DFT results

chalcopyrite ZnGeP2 in I-42d, neutral Ge vacancy, Ge-rich
functional: DFT (r2SCAN)
remark: ends as P on Ge's site beside a vacancy of P
net moment change: 0.0 Bohr magnetons

Ca5Si2N6 in #12, neutral silicon-site vacancy (V_Si), Si-rich chemical potentials, position 4i, (x, y, z) = (0.35, 0, 0.93)
functional: DFT (r2SCAN)
net moment change: 0.0 Bohr magnetons

TiOCl in Pmmn, neutral Cl vacancy, Cl-rich
functional: r2SCAN+U+rVV10
net moment change: 1 Bohr magnetons

trirutile iron tellurate, neutral oxygen-site vacancy (V_O), O-rich chemical potentials, position 8j, (x, y, z) = (0.31, 0.31, 0.34)
functional: r2SCAN+U
net moment change: 0.0 Bohr magnetons

Zn2SiO4 in R-3, neutral Si vacancy, Si-rich
functional: DFT (r2SCAN)
net moment change: 0.0 Bohr magnetons